Crystal; Space group; Case; Theory; Remark; Result
Cu₂GeMgTe₄; I4̄2m, tetragonal; p-type carriers; r2SCAN+SOC; The undoped crystal's own electrons and holes change the coefficient by 10 μV/K or more up to 10¹⁸ per cm³ at 300 K, up to 10¹⁹ at 600 K and up to 10²⁰ at 900 K, and the second set's often at heavier doping and lower temperature too. Those values hang on the gap, and on giving electrons and holes the same relaxation time. r2SCAN usually makes a gap too narrow. HSE06 gives these bands a gap of 0.71 eV; "Seebeck coefficient S at T = 900 K and doping concentration 1e+18 cm⁻³ 14 μV K⁻¹; Seebeck coefficient S at T = 900 K and doping concentration 1e+19 cm⁻³ 75 μV K⁻¹; Seebeck coefficient S at T = 900 K and doping concentration 1e+20 cm⁻³ 205 μV K⁻¹; Seebeck coefficient S at T = 900 K and doping concentration 1e+21 cm⁻³ 101 μV K⁻¹"
clinopyroxene GeMgO₃; -; -; r2SCAN; -; "vibrational contribution to the free energy at 50 K 78 meV atom⁻¹; vibrational contribution to the free energy at 100 K 77 meV atom⁻¹; vibrational contribution to the free energy at 200 K 71 meV atom⁻¹; vibrational contribution to the free energy at 298 K 58 meV atom⁻¹; vibrational contribution to the free energy at 600 K -15 meV atom⁻¹; vibrational contribution to the free energy at 1000 K -165 meV atom⁻¹"